{"compound": "Mg2ZnSSe2", "space_group": "No. 156", "method": "PET-MAD-S 1.6 (machine-learned potential)", "cell volume [Å³]": 287.4, "number of formula units Z": 2, "volume per atom [Å³]": 23.95}
{"compound": "Nb3MoCu2Al6", "space_group": "P3m1", "method": "DFT (PBEsol)", "cell volume [Å³]": 174.8, "number of atoms in the cell": 12}
{"compound": "HfWO4", "space_group": "No. 119", "method": "DFT (PBE)", "cell volume (12 atoms) [Å³]": 154.6}
{"compound": "L12 Fe3Pt", "method": "DFT (PBEsol)", "cell volume [Å³]": 49.29, "number of formula units Z": 1}
{"compound": "Sc2Te", "space_group": "P-3m1", "method": "r2SCAN meta-GGA", "cell volume [Å³]": 79.64, "number of formula units Z": 1, "volume per atom [Å³]": 26.55}
{"compound": "Cr5W2", "space_group": "No. 139", "method": "PET-OMat-S (machine-learned potential)", "cell volume [Å³]": 182.6, "number of atoms in the cell": 14}
{"compound": "W3Cr2MoN6", "space_group": "R3", "method": "PET-OMat-S (machine-learned potential)", "cell volume (hexagonal axes) [Å³]": 343.5, "number of atoms in the cell": 36, "volume per atom [Å³]": 9.543}
{"compound": "CuAl3In2Se8", "space_group": "No. 81", "method": "DFT (PBEsol)", "cell volume (Z = 1) [Å³]": 347.2}
{"compound": "Mg6SSe5", "space_group": "No. 12", "method": "DFT (PBEsol)", "cell volume (Z = 2) [Å³]": 474.0}
{"compound": "CaMg2Pd2", "space_group": "I4/mmm", "method": "DFT (PBEsol)", "cell volume (Z = 2) [Å³]": 204.9}
{"compound": "Cd4SSe2Te", "space_group": "No. 25", "method": "PW91", "cell volume [Å³]": 244.8, "number of atoms in the cell": 8}
{"compound": "PbCl2F", "space_group": "No. 139", "method": "PET-MAD-S 1.6 (machine-learned potential)", "cell volume [Å³]": 524.7, "number of formula units Z": 4, "volume per atom [Å³]": 32.80}
{"compound": "Au2PdAg", "space_group": "F-43m", "method": "optB88-vdW", "cell volume [Å³]": 277.1, "number of formula units Z": 4}
{"compound": "BaCaPt", "space_group": "No. 129", "method": "DFT (PBEsol)", "cell volume (6 atoms) [Å³]": 179.2}
{"compound": "Ti6PdSn", "space_group": "No. 200", "method": "PET-MAD-S 1.6 (machine-learned potential)", "cell volume [Å³]": 134.7, "number of atoms in the cell": 8, "volume per atom [Å³]": 16.84}
{"compound": "LiSnAs", "space_group": "R-3m", "method": "DFT (PBEsol)", "cell volume (hexagonal axes, Z = 6) [Å³]": 392.2}
{"compound": "Mg2MoO5", "space_group": "No. 63", "method": "r2SCAN meta-GGA", "cell volume [Å³]": 377.7, "number of formula units Z": 4}
{"compound": "La2SeF2Cl2", "space_group": "No. 166", "method": "PET-MAD-S 1.6+D3(BJ) (machine-learned potential)", "cell volume (hexagonal axes) [Å³]": 466.6, "number of formula units Z": 3, "volume per atom [Å³]": 22.22}
{"compound": "PbMgSe2", "space_group": "No. 166", "method": "DFT (PBEsol)", "cell volume (hexagonal axes) [Å³]": 292.1, "number of atoms in the cell": 12, "volume per atom [Å³]": 24.34}
{"compound": "Be2B2O5", "space_group": "Cm", "method": "r2SCAN meta-GGA", "cell volume [Å³]": 130.3, "number of formula units Z": 2}
{"compound": "ZrRuRhGa", "space_group": "No. 216", "method": "DFT (PBEsol)", "cell volume (16 atoms) [Å³]": 241.8, "volume per atom [Å³]": 15.11}
{"compound": "Ga3As2Sb", "space_group": "No. 8", "method": "PET-OMAD-S (machine-learned potential)", "cell volume (Z = 4) [Å³]": 590.1}
{"compound": "SrNF", "space_group": "No. 12", "method": "rev-vdW-DF2", "cell volume [Å³]": 188.6, "number of atoms in the cell": 12}
{"compound": "lithium disulfide (LiS)", "space_group": "No. 189", "method": "AM05", "cell volume [Å³]": 205.3, "number of atoms in the cell": 12}